InSiS3 [P-31m], -0.5% biaxial strain in the (0001) plane
functional: vdW-DF3-opt2
softest optical mode frequency at q = 0 (negative if unstable): 46.74 cm⁻¹

MgIr3 [Imm2, No. 44], at 12 GPa
functional: DFT (r2SCAN)
softest optical mode frequency at q = 0 (negative if unstable): 125.1 cm⁻¹

SrAlF6 [Fm-3m, No. 225], on the lattice of CaAlF6
functional: SevenNet-l3i5 (machine-learned potential)
softest optical mode frequency at q = 0 (negative if unstable): -109.7 cm⁻¹

TiSi4C5 [R3m, No. 160]
functional: DFT (PBEsol)
softest optical mode frequency at q = 0 (negative if unstable): 91.51 cm⁻¹
average ε∞: 9.588
average lattice thermal conductivity at 300 K: 127.5 W/(m·K)
κ_lat ⊥ c at 300 K: 173.6 W/(m·K)
directionally averaged lattice thermal conductivity at 300 K without isotope scattering: 145.2 W/(m·K)
directionally averaged long-wavelength refractive index: 3.096

ScLi2Sb [P4/mmm, No. 123]
functional: PET-OMAD-S (machine-learned potential)
softest optical mode frequency at q = 0 (negative if unstable): 100.0 cm⁻¹

SrMg2F6 [P-31m, No. 162]
functional: r2SCAN+D3(BJ)
softest optical mode frequency at q = 0 (negative if unstable): 103.5 cm⁻¹
average ε∞: 1.961
directionally averaged long-wavelength refractive index: 1.400
extraordinary minus ordinary refractive index: -0.001

CrPd8 [I4/mmm, No. 139]
functional: DFT (r2SCAN)
remark: not the ground state
softest optical mode frequency at q = 0 (negative if unstable): 110.2 cm⁻¹

Mg2Si [Fm-3m, No. 225], +3% biaxial strain in the (110) plane, other dimensions held
functional: DFT (PBEsol)
softest optical mode frequency at q = 0 (negative if unstable): 228.8 cm⁻¹

B3N2P [Imm2, No. 44], +2.4% biaxial strain in the (100) plane
functional: SOGGA11
softest optical mode frequency at q = 0 (negative if unstable): 352.9 cm⁻¹

Ta5Mo [P4/mmm, No. 123]
functional: DFT (PBEsol)
softest optical mode frequency at q = 0 (negative if unstable): 50.45 cm⁻¹

NaBaP [F-43m, No. 216]
functional: BLYP
softest optical mode frequency at q = 0 (negative if unstable): 135.0 cm⁻¹

Mg2WRh3 [P4/mmm]
functional: SOGGA
softest optical mode frequency at q = 0 (negative if unstable): 94.90 cm⁻¹

Pd2Cu3 [C2/m]
functional: EAM (force field)
softest optical mode frequency at q = 0 (negative if unstable): 124.3 cm⁻¹

CaMn2Sb2 [P21/m, No. 11], on the lattice of CaMn2Bi2
functional: DFT (r2SCAN)
remark: doubtful
softest optical mode frequency at q = 0 (negative if unstable): 54.14 cm⁻¹

TaPtNi2 [I4/mmm, No. 139]
functional: DFT (PBEsol)
softest optical mode frequency at q = 0 (negative if unstable): 111.9 cm⁻¹

Y2IrAgC [P4/mmm]
functional: hybrid DFT (HSE06)
softest optical mode frequency at q = 0 (negative if unstable): 36.92 cm⁻¹